DFT results

compound	symmetry	case	theory	result	observed
triclinic C₂₀H₁₆N₁₄Ni	P1̄	-	DFT-HSE06	calculated E_g^dir 3.62 eV	-
orthorhombic SbAsS₃	Pnma	-	HSE06+D3	formation energy per atom -0.19 eV atom⁻¹	-
Bi-IV	Cmce	(101) surface, ending in Bi over Bi and Bi	r2SCAN+rVV10	workfunction 4.00 eV	Bi (A7, R-3m): work function = 4.36 eV (photoelectric)
monoclinic Hf₂NiGa₃	Cm	-	DFT-r2SCAN	shear modulus μ 76.2 GPa; Young modulus 194 GPa; Poisson's ratio 0.27; calculated density 10.7 g/cm³; K 141 GPa; universal elastic anisotropy index 0.31	-
orthorhombic CaLaPdZn₂	Imm2	(100) biaxial strain, ε = +2.4%	SevenNet-l3i5 (machine-learned potential)	softest optical mode frequency at q = 0 (negative if unstable) 48.65 1/cm	-
cubic TiNiRhIn	F4̄3m	-	DFT-r2SCAN	unscreened free-electron (Drude) plasma energy 1.56 eV; minimum unscreened ħω_p over polarizations 1.44 eV; lowest plasmon energy 13.85 eV; total solar absorptance of an opaque surface 46 %; T_vis of a 10 nm film 25 %; average interband ε₂ between 800 and 2500 nm 39	-
rhombohedral AgRhSe₂	R3̄m	-	DFT-r2SCAN	bulk-to-shear modulus ratio 4.28; longitudinal speed of sound 3.93 km/s; shear sound velocity 1.66 km/s; mean sound velocity v_m 1.88 km/s; θ_D 198 K; amorphous limit of the lattice thermal conductivity 0.51 W m-1 K-1	-
spinel ZnIn₂O₄	-	(110) surface, terminated by half a layer of InO₂, with ZnInO₂ beneath, from the bulk band edges	DFT-r2SCAN	surface ionisation energy 7.01 eV	-